Simulation summary

Formula & Symmetry & System & Functional & Remark & Result \\
\hline
Nb₄W₂CoAl & R3̄m & - & PBEsol+DMFT & - & Sommerfeld coefficient γ 38.984 mJ/(mol K²) \\
Ba2RhSbN & P4/mmm & - & r2SCAN+rVV10 & - & hull distance 99 meV per atom; cohesive energy of the solid 4.38 eV per atom; electronic DOS g(E_F) 0.38 per eV per atom; unrenormalized Sommerfeld coefficient γ_0 4.50 mJ/(mol K²); crystal density 6.30 g/cm³; E_form (SOC) -0.811 eV per atom \\
HgGeSe & P2₁/m & - & r2SCAN+rVV10 & - & hull distance 70 meV per atom; cohesive energy of the solid 2.60 eV per atom; electronic DOS g(E_F) 0.09 per eV per atom; unrenormalized Sommerfeld coefficient γ_0 0.66 mJ/(mol K²); crystal density 8.02 g/cm³; E_form (SOC) -0.098 eV per atom \\
Mg₃Au₂Ga & P4/mmm & - & DFT (r2SCAN) & - & hull distance 29 meV per atom; cohesive energy of the solid 2.92 eV per atom; electronic DOS g(E_F) 0.26 per eV per atom; unrenormalized Sommerfeld coefficient γ_0 3.72 mJ/(mol K²); crystal density 8.31 g/cm³; E_form (SOC) -0.457 eV per atom \\
Ba₇Sb₃O₂ & I4/mmm & - & r2SCAN+rVV10 & - & hull distance 17 meV per atom; cohesive energy of the solid 4.28 eV per atom; electronic DOS g(E_F) 0.40 per eV per atom; unrenormalized Sommerfeld coefficient γ_0 11.3 mJ/(mol K²); crystal density 5.55 g/cm³; E_form (SOC) -1.807 eV per atom \\
YScAu2 & Amm2 & - & DFT (r2SCAN) & - & hull distance 27 meV per atom; cohesive energy of the solid 4.63 eV per atom; electronic DOS g(E_F) 0.79 per eV per atom; unrenormalized Sommerfeld coefficient γ_0 7.48 mJ/(mol K²); crystal density 9.99 g/cm³; E_form (SOC) -0.926 eV per atom \\
W₂Fe₅SiB₂ & P4/mbm & - & DFT (r2SCAN) & - & hull distance 121 meV per atom; cohesive energy of the solid 5.79 eV per atom; electronic DOS g(E_F) 0.59 per eV per atom; unrenormalized Sommerfeld coefficient γ_0 14.0 mJ/(mol K²); crystal density 11.26 g/cm³; E_form (SOC) -0.153 eV per atom \\
a-As₁₆Ge₃₆Si₁₇Te₃₁ & - & - & r2SCAN+rVV10 & a learned potential made the glass & phonon entropy at 300 K 4.59 k_B per atom; phonon zero-point energy 30.3 meV per atom \\
Ti₂Zr₂Se₇Te & Pm & - & PBEsol+DMFT & - & Sommerfeld coefficient γ 3.53 mJ/(mol K²) \\
RhPt8 & I4/mmm & - & DFT (r2SCAN) & - & hull distance 0.0 meV per atom; cohesive energy of the solid 5.66 eV per atom; electronic DOS g(E_F) 1.19 per eV per atom; unrenormalized Sommerfeld coefficient γ_0 25.38 mJ/(mol K²); crystal density 20.18 g/cm³; cohesive energy including spin-orbit coupling 5.17 eV per atom \\
Ba₃Sn₂Bi₂ & C2/m & - & r2SCAN+rVV10 & - & hull distance 117 meV per atom; cohesive energy of the solid 3.50 eV per atom; electronic DOS g(E_F) 0.28 per eV per atom; unrenormalized Sommerfeld coefficient γ_0 4.69 mJ/(mol K²); crystal density 6.45 g/cm³; E_form (SOC) -0.830 eV per atom \\
BaSi₆ & Cmcm & - & DFT (r2SCAN) & - & hull distance 104 meV per atom; cohesive energy of the solid 4.38 eV per atom; electronic DOS g(E_F) 0.34 per eV per atom; unrenormalized Sommerfeld coefficient γ_0 5.60 mJ/(mol K²); crystal density 3.62 g/cm³ \\
a-Sn₀.₅₇In₀.₂Ga₀.₁₄Al₀.₀₉O₁.₇₈₅ & - & - & r2SCAN+rVV10 & a learned potential made the glass & phonon entropy at 300 K 2.33 k_B per atom; phonon zero-point energy 69.4 meV per atom \\
VTi₃Te₈ & R3̄m & - & PBEsol+DMFT & - & Sommerfeld coefficient γ 31.66 mJ/(mol K²) \\
amorphous C57Si22H21 at 2.175 g/cm³ & - & - & r2SCAN+rVV10 & a learned potential made the glass & phonon entropy at 300 K 1.030 k_B per atom; phonon zero-point energy 161 meV per atom \\
Pd2Pt3In & Fddd & - & DFT (r2SCAN) & - & hull distance 0.0 meV per atom; cohesive energy of the solid 4.95 eV per atom; electronic DOS g(E_F) 0.71 per eV per atom; unrenormalized Sommerfeld coefficient γ_0 10.02 mJ/(mol K²); crystal density 16.05 g/cm³; E_form (SOC) -0.329 eV per atom \\
TaAs & I4₁md & - & DFT (r2SCAN) & - & C_v(50 K) 10.8 J/(mol K); C_v(100 K) 28.8 J/(mol K); C_v(200 K) 42.6 J/(mol K); C_v(298 K) 46.4 J/(mol K); C_v(600 K) 49.0 J/(mol K); C_v(1000 K) 49.6 J/(mol K) \\
Ta₄V₂FeRu & P4/mmm & 1 + 1 superlattice & PBEsol+DMFT & - & Sommerfeld coefficient γ 15.496 mJ/(mol K²) \\
Sr₂Ni₄Ga₃ & Cmce & - & DFT (r2SCAN) & - & hull distance 156 meV per atom; cohesive energy of the solid 3.66 eV per atom; electronic DOS g(E_F) 0.52 per eV per atom; unrenormalized Sommerfeld coefficient γ_0 10.98 mJ/(mol K²); crystal density 6.77 g/cm³ \\
hexagonal BaTiSe₃ & - & - & r2SCAN+rVV10 & - & hull distance 5 meV per atom; cohesive energy of the solid 4.82 eV per atom; electronic DOS g(E_F) 0.22 per eV per atom; unrenormalized Sommerfeld coefficient γ_0 2.65 mJ/(mol K²); crystal density 5.46 g/cm³ \\
Zr3Te & P42/n & - & DFT (r2SCAN) & - & hull distance 13 meV per atom; cohesive energy of the solid 5.40 eV per atom; electronic DOS g(E_F) 0.75 per eV per atom; unrenormalized Sommerfeld coefficient γ_0 7.04 mJ/(mol K²); crystal density 7.28 g/cm³; E_form (SOC) -0.559 eV per atom \\
MoCoGa & I4mm & (110) surface, 13.7 Å film & PBEsol+DMFT & - & Sommerfeld coefficient γ 10.890 mJ/(mol K²) \\
CaMgAg & Pnma & - & DFT (r2SCAN) & - & lattice vibrational entropy at 50 K 15.0 J/(mol K); lattice vibrational entropy at 100 K 44.1 J/(mol K); lattice vibrational entropy at 200 K 87.3 J/(mol K); lattice vibrational entropy at 298 K 115.2 J/(mol K); lattice vibrational entropy at 600 K 166.5 J/(mol K); lattice vibrational entropy at 1000 K 204.6 J/(mol K) \\
Mn₂FeGa & P4/mmm & - & DFT (r2SCAN) & - & hull distance 35 meV per atom; cohesive energy of the solid 3.61 eV per atom; electronic DOS g(E_F) 0.58 per eV per atom; unrenormalized Sommerfeld coefficient γ_0 5.48 mJ/(mol K²); crystal density 7.35 g/cm³ \\